Within DFT-LDA, the ruthenium silicide Ru₂Si (Fm3̄m, #225) is found to have a unit cell volume of 169.3 Å³ and a number of atoms in the cell of 12.

Within r2SCAN meta-GGA, Ni6Ir15Cu2Au4 (C2/m) is found to have a unit cell volume of 746.3 Å³ and a number of atoms in the cell of 54.

PtVSe4 (Cm) was studied in r²SCAN+rVV10, where its unit cell volume (12 atoms) equals 258.4 Å³ and its volume per atom equals 21.53 Å³.

hcp lanthanum (P6₃/mmc, #194) was studied in r2SCAN meta-GGA, where its unit cell volume (2 atoms) equals 75.81 Å³.

Within r²SCAN-L, the magnesium titanium carbide MgTi₂C (P6₃/mmc, #194) is found to have a conventional cell volume (8 atoms) of 122.6 Å³ and a volume per atom of 15.32 Å³.

Within rVV10, Pb₃SnF₄Br₄ (Cm, #8) is found to have a cell volume (24 atoms) of 644.9 Å³.

Within MACE-MPA-0 (machine-learned potential), YInSc2AlGaN6 (C2) is found to have a unit cell volume (24 atoms) of 277.1 Å³ and a volume per atom of 11.54 Å³.

the strontium osmium iridium arsenide SrOs₃Ir₃As₄ (P6̄m2, #187) was studied in DFT (PBE), where its unit cell volume (11 atoms) equals 178.5 Å³.

In₄TeSe₂S (Pm, #6) was studied in PBE+D3(BJ), where its cell volume (8 atoms) equals 240.7 Å³ and its volume per atom equals 30.09 Å³.

V₂CuGa intermetallic (P4/mmm, #123) was studied in r2SCAN meta-GGA, where its unit-cell volume (Z = 1) equals 53.36 Å³ and its volume per atom equals 13.34 Å³.

AlHgSbTe (R3m, #160) was studied in r²SCAN+rVV10, where its unit cell volume (hexagonal axes, Z = 3) equals 379.3 Å³.

Within DFT (PBEsol), FeP (P63/mmc) is found to have a cell volume of 46.15 Å³ and a number of formula units Z of 2.